crystal & space group & system & functional & remark & result \\
\hline
Pt5GaBi & P4/mmm, no. 123 & - & r2SCAN meta-GGA & - & DOS at the Fermi level (SOC included) 0.30 per eV per atom \\
Na3Ac2BiS6 & C2/m, no. 12 & - & r2SCAN+rVV10 & - & 3p-projected electron count per S site in the occupied bands 4.8; centroid of the occupied S 3p PDOS (E_VBM = 0) -1.34 eV \\
La3Ni6Ga2 & Im-3m, no. 229 & - & r2SCAN meta-GGA & - & Ni quadrupolar coupling magnitude 10.1 MHz; highest ν_NQR(Ni) 5.10 MHz; EFG Vzz (Ga) 1.77 ×10²¹ V/m²; ηQ(Ga) 0.00; Ga quadrupolar coupling magnitude 7.30 MHz; highest ν_NQR(Ga) 3.65 MHz \\
Ba6CeO8 & Fm-3m, no. 225 & - & r2SCAN meta-GGA & - & E_above_hull 21 meV per atom; cohesive energy per atom 5.56 eV per atom; density 5.58 g/cm^3 \\
CsBaCO3F & P-6m2, no. 187 & - & HSE06 hybrid DFT & doubtful: two programs disagree under PBEsol & calculated bandgap energy 5.9 eV \\
trigonal MgAl2C2 (0001)/cubic Si (111) interface & - & - & r2SCAN+rVV10 & - & minimum interfacial distance 1.91 Å \\
VPd4Pt3 & Pmmn, no. 59 & - & r2SCAN meta-GGA & - & V 3d partial density of states at the Fermi level per eV per V atom 1.12; Pd 4d partial density of states at the Fermi level per eV per Pd atom 0.90; Pt 5d partial density of states at the Fermi level per eV per Pt atom 0.84 \\
Ba2SrGa2O6 & I4/mmm, no. 139 & - & r2SCAN meta-GGA & - & conduction-band density-of-states effective mass 0.43 m0; electron effective density of states (Nc) at room temperature 7e+18 per cm³; energy offset of the second conduction band from the first 1.35 eV; valence-band hole effective mass 1.3 m0; mdh* 2.3 m0; Nv at room temperature 8.5e+19 per cm³ \\
ordered Sc0.8Ga0.2N & Immm, no. 71 & - & HSE06 hybrid DFT & - & unit-cell parameter a 3.138 Å; b lattice parameter 4.473 Å; c lattice constant 15.60 Å; density 4.847 g/cm^3; average nearest-neighbour interatomic distance 2.198 Å \\
C4H9PO4S & Pc, no. 7 & - & rVV10 & doubtful: the cell isn't fully relaxed & hole effective mass (harmonic mean over directions) 1.782 m0 \\
Sc6Ni5Pt & Cmmm & - & r2SCAN meta-GGA & - & E_f -0.6 eV per atom \\
In3SnBr5 & P212121, no. 19 & - & r2SCAN+rVV10 & - & elastic shear modulus 7.5 GPa; modulus of elasticity in tension 20.0 GPa; negative ratio of transverse to axial strain 0.34; density 5.06 g/cm^3; bulk modulus under hydrostatic loading 20.8 GPa; universal anisotropy index A^U 0.52 \\
Ca2YRuO6 & Pc, no. 7 & - & time-dependent r2SCAN & - & position of the main maximum of −Im(1/ε) in TD-DFT 37.0 eV \\
Rb2KUBr8 & P2/m, no. 10 & - & r2SCAN+U & - & atomic volume 45 Å^3/atom \\
Cs3Cr2Br9 & P63/mmc, no. 194 & - & r2SCAN+U+rVV10 & - & E_f -1.5 eV per atom \\
HfNiC & P-62m, no. 189 & - & r2SCAN meta-GGA & doubtful & bulk resistivity at room temperature 72 uOhm cm \\
SrNi2As2 & I4/mmm, no. 139 & - & r2SCAN meta-GGA & - & L* 71; CIELAB a* 7; CIE 1976 b* coordinate 16; metric chroma C*ab 18 \\
TaRu2Ag & I-4m2, no. 119 & - & DFT (PBEsol) & doubtful & bulk resistivity at room temperature 102 uOhm cm \\
BaSrPdAg & Amm2 & - & DFT (PBEsol) & - & atomic volume 30 Å^3/atom \\
Ba2AlWO6 & I4/mmm, no. 139 & - & r2SCAN+U & - & energy separation to the next valence band of the same spin 1.85 eV \\
PbGe7 & Pmm2, no. 25 & - & r2SCAN meta-GGA & metallic, and in good metals electrons carry most of the heat; the lattice part leaves out scattering by electrons, so may be too high & lowest zone-center optical phonon frequency (negative if imaginary) 42.93 cm⁻¹; lattice thermal conductivity at room temperature, averaged over x, y and z 15.53 W m⁻¹ K⁻¹; isotropic average of the lattice thermal conductivity tensor at room temperature in the absence of isotopic disorder 16.43 W m⁻¹ K⁻¹ \\
Na3AgSn2O6 & C2/m, no. 12 & - & r2SCAN meta-GGA & - & EFG Vzz (Ag) 6.00 ×10²¹ V/m²; ηQ(Ag) 0.07; EFG Vzz (Sn) 1.85 ×10²¹ V/m²; ηQ(Sn) 0.71 \\
α-Zn2V2O7 & C2/c & (11-1) surface, ending in O over O and ZnO, from the bulk band edges & r2SCAN meta-GGA & - & surface electron affinity χ 4.6 eV \\
Nb2Ir2In & P4/mbm, no. 127 & - & r2SCAN meta-GGA & - & absorption cross section per unit volume of a small sphere in water from 400 to 700 nm 9.2 μm²/μm³; absorption cross section per unit volume of a small sphere in water from 700 to 1350 nm 3.4 μm²/μm³ \\
monoclinic Cu2GeS3 & Cc & (010) surface & r2SCAN meta-GGA & on (010), next to Ge and S & r²SCAN barrier height Eb for dissociative chemisorption of gaseous H2 0.937 eV; r2SCAN dissociative adsorption energy of H2 (adjacent fragments) -0.34 eV; r²SCAN transition state energy for dissociative chemisorption of H2 0.94 eV \\
Rb2BiTe2 & Cmc21 & - & r2SCAN+rVV10 & - & E_above_hull 77 meV per atom; cohesive energy per atom 2.65 eV per atom; density 4.98 g/cm^3; ΔEf with SOC -0.793 eV per atom \\
WFe2Be & Fm-3m & - & r2SCAN meta-GGA & - & atomic volume 12 Å^3/atom \\
MgZn2S3 & P-3m1, no. 164 & - & DFT (PBEsol) & - & E_f -0.9 eV per atom \\
VPd2Pt & P4/mmm, no. 123 & biaxial ε∥ = -1.6%, (100) plane & HISS & doubtful: the cells may be in different spin or electronic states, so their differences needn't come from the stated change & average DOS within approximately ±0.2 eV of the Fermi level 0.394 states/eV per atom; DOS spin polarization near EF 10.32 %; maximum local spin moment 1.911 μB; strain energy -8.445 meV per atom; mean in-plane stress σ∥ (positive = tensile) -3.527 GPa \\
CeRhIn5 & P4/mmm, no. 123 & - & r2SCAN+D3 & - & atomic volume 23 Å^3/atom \\
half-Heusler ZrNiBi & - & - & r2SCAN meta-GGA & - & atomic volume 20 Å^3/atom \\
Ba2Ca2Sb2F & I4/mmm, no. 139 & - & r2SCAN+rVV10 & - & L* 62; CIELAB a* -3; CIE 1976 b* coordinate -2; metric chroma C*ab 3 \\